BeB2O4 [R-3], gap: G0W0; the Bethe-Salpeter equation (on r²SCAN's bands); binding energy of the lowest singlet exciton by the Bethe-Salpeter equation: 0.751 eV; height of the first bright exciton above the lowest singlet: 115 meV; separation of the lowest singlet from the first that isn't dark: 115 meV; total oscillator strength of the first bright exciton: 0.43 per nm³; best-polarised oscillator strength of the first bright exciton: 1.3 per nm³; height of the lowest singlet exciton above the lowest triplet: 23.5 meV
Cs2Se2O5 [C2/c], gap: G0W0; the Bethe-Salpeter equation (on r²SCAN's bands); binding energy of the lowest singlet exciton by the Bethe-Salpeter equation: 2.039 eV; height of the first bright exciton above the lowest singlet: 65 meV; separation of the lowest singlet from the first that isn't dark: 65 meV; total oscillator strength of the first bright exciton: 0.66 per nm³; best-polarised oscillator strength of the first bright exciton: 2.0 per nm³; height of the lowest singlet exciton above the lowest triplet: 709.9 meV
ZnB28N28 [P321], gap: G0W0; the Bethe-Salpeter equation (on r²SCAN's bands); binding energy of the lowest singlet exciton by the Bethe-Salpeter equation: 1.211 eV; height of the first bright exciton above the lowest singlet: 0.000 meV; separation of the lowest singlet from the first that isn't dark: 0.000 meV; total oscillator strength of the first bright exciton: 1.58 per nm³; best-polarised oscillator strength of the first bright exciton: 2.4 per nm³; height of the lowest singlet exciton above the lowest triplet: 1807.2 meV
SnPoF6 [Fm-3m]; the Bethe-Salpeter equation (on r²SCAN's bands); binding energy of the lowest singlet exciton by the Bethe-Salpeter equation: 0.367 eV; height of the first bright exciton above the lowest singlet: 0.000 meV
Cs2B4O7 [Fdd2], gap: G0W0; the Bethe-Salpeter equation (on r²SCAN's bands); binding energy of the lowest singlet exciton by the Bethe-Salpeter equation: 0.991 eV; height of the first bright exciton above the lowest singlet: 0.000 meV; separation of the lowest singlet from the first that isn't dark: 0.000 meV; total oscillator strength of the first bright exciton: 0.18 per nm³; best-polarised oscillator strength of the first bright exciton: 0.6 per nm³; height of the lowest singlet exciton above the lowest triplet: 64.9 meV
SnClF [Pnma]; the Bethe-Salpeter equation (on r²SCAN's bands); binding energy of the lowest singlet exciton by the Bethe-Salpeter equation: 0.471 eV; height of the first bright exciton above the lowest singlet: 0.000 meV; total oscillator strength of the first bright exciton: 0.63 per nm³; best-polarised oscillator strength of the first bright exciton: 1.9 per nm³; height of the lowest singlet exciton above the lowest triplet: 688.3 meV
CuGe2O3(PO4) [R3]; the Bethe-Salpeter equation (on r²SCAN's bands); binding energy of the lowest singlet exciton by the Bethe-Salpeter equation: 0.675 eV; height of the first bright exciton above the lowest singlet: 0.000 meV; total oscillator strength of the first bright exciton: 0.16 per nm³
NbO2Cl [P21/m]; the Bethe-Salpeter equation (on r²SCAN's bands); binding energy of the lowest singlet exciton by the Bethe-Salpeter equation: 0.405 eV; height of the first bright exciton above the lowest singlet: 0.000 meV; separation of the lowest singlet from the first that isn't dark: 0.000 meV; total oscillator strength of the first bright exciton: 0.11 per nm³; best-polarised oscillator strength of the first bright exciton: 0.3 per nm³; height of the lowest singlet exciton above the lowest triplet: 23.7 meV
BaSn(BO3)F [Pm]; the Bethe-Salpeter equation (on r²SCAN's bands); binding energy of the lowest singlet exciton by the Bethe-Salpeter equation: 0.703 eV; height of the first bright exciton above the lowest singlet: 0.000 meV; separation of the lowest singlet from the first that isn't dark: 0.000 meV; total oscillator strength of the first bright exciton: 1.25 per nm³; best-polarised oscillator strength of the first bright exciton: 3.7 per nm³; height of the lowest singlet exciton above the lowest triplet: 482.8 meV
GaN5S5Cl4 [P1]; the Bethe-Salpeter equation (on r²SCAN's bands); binding energy of the lowest singlet exciton by the Bethe-Salpeter equation: 1.018 eV; height of the first bright exciton above the lowest singlet: 342 meV; total oscillator strength of the first bright exciton: 1.86 per nm³; best-polarised oscillator strength of the first bright exciton: 5.6 per nm³; splitting between the lowest singlet and triplet excitons: 732.4 meV
TeO2 [P212121]; the Bethe-Salpeter equation (on r²SCAN's bands); binding energy of the lowest singlet exciton by the Bethe-Salpeter equation: 0.355 eV; height of the first bright exciton above the lowest singlet: 0.000 meV; separation of the lowest singlet from the first that isn't dark: 0.000 meV; total oscillator strength of the first bright exciton: 1.82 per nm³; best-polarised oscillator strength of the first bright exciton: 5.5 per nm³; height of the lowest singlet exciton above the lowest triplet: 310.8 meV
Ga2Al(AsO4)3 [C2], gap: G0W0; the Bethe-Salpeter equation (on r²SCAN's bands); binding energy of the lowest singlet exciton by the Bethe-Salpeter equation: 1.442 eV; total oscillator strength of the first bright exciton: 2.01 per nm³; best-polarised oscillator strength of the first bright exciton: 6.0 per nm³; height of the lowest singlet exciton above the lowest triplet: 406.1 meV
RaBa2Cl6 [P-62m]; the Bethe-Salpeter equation (on r²SCAN's bands); binding energy of the lowest singlet exciton by the Bethe-Salpeter equation: 0.649 eV; height of the first bright exciton above the lowest singlet: 0.000 meV; total oscillator strength of the first bright exciton: 0.39 per nm³; best-polarised oscillator strength of the first bright exciton: 0.6 per nm³; height of the lowest singlet exciton above the lowest triplet: 49.3 meV
K2Si2O5 [R32], gap: G0W0; the Bethe-Salpeter equation (on r²SCAN's bands); binding energy of the lowest singlet exciton by the Bethe-Salpeter equation: 1.255 eV; height of the first bright exciton above the lowest singlet: 0.000 meV; separation of the lowest singlet from the first that isn't dark: 0.000 meV; total oscillator strength of the first bright exciton: 0.96 per nm³; best-polarised oscillator strength of the first bright exciton: 1.4 per nm³; height of the lowest singlet exciton above the lowest triplet: 173.5 meV
SbOCl [C2/m]; the Bethe-Salpeter equation (on r²SCAN's bands); binding energy of the lowest singlet exciton by the Bethe-Salpeter equation: 0.342 eV; height of the first bright exciton above the lowest singlet: 0.000 meV; separation of the lowest singlet from the first that isn't dark: 0.000 meV; best-polarised oscillator strength of the first bright exciton: 3.2 per nm³
Cs2ScGaCl6 [Fm-3m]; the Bethe-Salpeter equation (on r²SCAN's bands); binding energy of the lowest singlet exciton by the Bethe-Salpeter equation: 0.641 eV; height of the lowest singlet exciton above the lowest triplet: 198.8 meV
S3O8 [P1], gap: G0W0; the Bethe-Salpeter equation (on r²SCAN's bands); binding energy of the lowest singlet exciton by the Bethe-Salpeter equation: 3.100 eV; height of the first bright exciton above the lowest singlet: 0.000 meV; separation of the lowest singlet from the first that isn't dark: 0.000 meV; total oscillator strength of the first bright exciton: 0.40 per nm³; best-polarised oscillator strength of the first bright exciton: 1.2 per nm³; height of the lowest singlet exciton above the lowest triplet: 1112.7 meV
RbSb2F11 [P-1], gap: G0W0; the Bethe-Salpeter equation (on r²SCAN's bands); binding energy of the lowest singlet exciton by the Bethe-Salpeter equation: 2.947 eV; height of the first bright exciton above the lowest singlet: 617 meV; separation of the lowest singlet from the first that isn't dark: 302 meV; total oscillator strength of the first bright exciton: 0.16 per nm³; best-polarised oscillator strength of the first bright exciton: 0.5 per nm³; height of the lowest singlet exciton above the lowest triplet: 311.9 meV
HgSeO2F [P-1]; the Bethe-Salpeter equation (on r²SCAN's bands); binding energy of the lowest singlet exciton by the Bethe-Salpeter equation: 1.009 eV; height of the first bright exciton above the lowest singlet: 0.000 meV; total oscillator strength of the first bright exciton: 2.36 per nm³; best-polarised oscillator strength of the first bright exciton: 7.1 per nm³; height of the lowest singlet exciton above the lowest triplet: 556.3 meV
Cs2O [P-3m1]; the Bethe-Salpeter equation (on r²SCAN's bands); binding energy of the lowest singlet exciton by the Bethe-Salpeter equation: 0.362 eV; height of the first bright exciton above the lowest singlet: 0.000 meV; total oscillator strength of the first bright exciton: 0.66 per nm³; height of the lowest singlet exciton above the lowest triplet: 12.1 meV
CsAcSe2 [R-3m]; the Bethe-Salpeter equation (on r²SCAN's bands); binding energy of the lowest singlet exciton by the Bethe-Salpeter equation: 0.392 eV; total oscillator strength of the first bright exciton: 2.74 per nm³
BaMgH4 [Cmcm]; the Bethe-Salpeter equation (on r²SCAN's bands); binding energy of the lowest singlet exciton by the Bethe-Salpeter equation: 0.405 eV
Zn2H3(BF4) [Cm]; the Bethe-Salpeter equation (on r²SCAN's bands); binding energy of the lowest singlet exciton by the Bethe-Salpeter equation: 1.477 eV; height of the first bright exciton above the lowest singlet: 0.000 meV; separation of the lowest singlet from the first that isn't dark: 0.000 meV; total oscillator strength of the first bright exciton: 6.29 per nm³; best-polarised oscillator strength of the first bright exciton: 18.9 per nm³; height of the lowest singlet exciton above the lowest triplet: 390.8 meV
AgZr2S3Cl3 [P31m]; the Bethe-Salpeter equation (on r²SCAN's bands); binding energy of the lowest singlet exciton by the Bethe-Salpeter equation: 0.431 eV; height of the lowest singlet exciton above the lowest triplet: 108.6 meV